formula  space group  case  functional  frequency below which heat is carried (50%) [cm-1]  frequency below which heat is carried (90%) [cm-1]
BiTeI (bismuth tellurium iodide)  P3m1  at T = 300 K  r2SCAN+rVV10  31  68
Na₄PbGe₂S₆  C2  at T = 300 K  r2SCAN  33  156
ordered Sn₀.₂₅Ge₀.₇₅Te  R3m  at T = 300 K  r2SCAN+rVV10  47  118
InCrTeO₆  P3̄1c  at T = 600 K  r2SCAN+U  74  186
La₂YScO₆  P2₁/c  at T = 300 K  r2SCAN  50  189
Zn₂InGaO₅  P6₃/mmc  at T = 600 K  r2SCAN  71  176
InGaAlSb₃  Imm2  at T = 300 K  r2SCAN+rVV10  34  80
Sr₂Cu(PO₄)₂  C2/m  at T = 300 K  r2SCAN  64  195
Rb2Zr3OF12  R-3m  at 300 K  r2SCAN  67  203
Zr₂FePdBi₂  I4̄2d  at T = 300 K  r2SCAN  47  99
filled skutterudite ThRu₄P₁₂  -  at T = 300 K  r2SCAN  119  230
Sn₃S₄  C2/m  at T = 300 K  r2SCAN+rVV10  44  144
orthorhombic LaScO3  Pnma  at 600 K  r2SCAN  54  258
BaBe₂N₂  I4/mcm  at T = 600 K  r2SCAN  313  547
KNbS₂  P6₃/mmc  at T = 300 K  r2SCAN  95  161
Mg₆GeO₈  Fm3̄m  at T = 300 K  r2SCAN  109  329